NbIr<sub>3</sub>Al<sub>2</sub> (space group P4/mmm, #123) was studied in DFT (r2SCAN), where its elastic stiffness C11 equals 478 GPa, its elastic stiffness C12 equals 134 GPa, its elastic stiffness C13 equals 180 GPa, its elastic stiffness C33 equals 423 GPa, its elastic stiffness C44 equals 159 GPa and its elastic stiffness C66 equals 125 GPa.
Within DFT (r2SCAN), La<sub>2</sub>Pt<sub>3</sub>AgAl<sub>4</sub> (space group P-4m2, #115) is found to have an elastic stiffness C11 of 156 GPa, an elastic stiffness C12 of 80.5 GPa, an elastic stiffness C13 of 105 GPa, an elastic stiffness C33 of 147 GPa, an elastic stiffness C44 of 39.1 GPa and an elastic stiffness C66 of 9.4 GPa.
Mg<sub>3</sub>RhAu<sub>2</sub>Ga<sub>3</sub> (space group P-62m, #189) was studied in DFT (r2SCAN), where its elastic stiffness C11 equals 161 GPa, its elastic stiffness C12 equals 85.6 GPa, its elastic stiffness C13 equals 80.3 GPa, its elastic stiffness C33 equals 85.0 GPa and its elastic stiffness C44 equals 51.0 GPa.
Y5AlS4 (space group I4/m) was studied in DFT (r2SCAN), where its elastic stiffness C16 equals 22.4 GPa.
Within DFT (r2SCAN), Mg<sub>2</sub>Ni<sub>3</sub>Si<sub>2</sub> (space group Pmma, #51) is found to have an elastic stiffness C44 of 59.8 GPa, an elastic stiffness C55 of 41.1 GPa and an elastic stiffness C66 of 83.1 GPa.
SbP<sub>3</sub>O<sub>9</sub> (space group Cc, #9) was studied in DFT (r2SCAN), where its elastic stiffness C44 equals 20.5 GPa, its elastic stiffness C55 equals 32.2 GPa, its elastic stiffness C66 equals 20.0 GPa, its elastic stiffness C15 equals -5.3 GPa, its elastic stiffness C25 equals 10.7 GPa and its elastic stiffness C35 equals 10.3 GPa.
Ba6Se5 (space group C2/m) was studied in r2SCAN+rVV10, where its elastic stiffness C46 equals 8.7 GPa.
Within DFT (r2SCAN), LaSc<sub>2</sub>Mg (space group Immm, #71) is found to have an elastic stiffness C11 of 71.1 GPa, an elastic stiffness C12 of 28.0 GPa, an elastic stiffness C13 of 31.4 GPa, an elastic stiffness C22 of 105 GPa, an elastic stiffness C23 of -2.9 GPa and an elastic stiffness C33 of 76.6 GPa.
Within r2SCAN+rVV10, Au<sub>2</sub>SiTe<sub>3</sub> (space group Imm2, #44) is found to have an elastic stiffness C44 of 26.7 GPa, an elastic stiffness C55 of 24.3 GPa and an elastic stiffness C66 of 12.1 GPa.
Within DFT (r2SCAN), La<sub>3</sub>In<sub>2</sub> (space group Immm, #71) is found to have an elastic stiffness C44 of 14.3 GPa, an elastic stiffness C55 of 28.4 GPa and an elastic stiffness C66 of 34.4 GPa.
Sc<sub>4</sub>Zn<sub>3</sub>Al (space group R-3m, #166) was studied in DFT (r2SCAN), where its elastic stiffness C11 equals 170 GPa, its elastic stiffness C12 equals 48.2 GPa, its elastic stiffness C13 equals 27.3 GPa, its elastic stiffness C33 equals 192 GPa, its elastic stiffness C44 equals 44.9 GPa and its elastic stiffness C14 equals -25.9 GPa.
Within DFT (r2SCAN), Y<sub>2</sub>AuAl<sub>6</sub>Si<sub>4</sub> (space group R-3m, #166) is found to have an elastic stiffness C11 of 164 GPa, an elastic stiffness C12 of 60.8 GPa, an elastic stiffness C13 of 52.1 GPa, an elastic stiffness C33 of 156 GPa, an elastic stiffness C44 of 56.1 GPa and an elastic stiffness C14 of 13.3 GPa.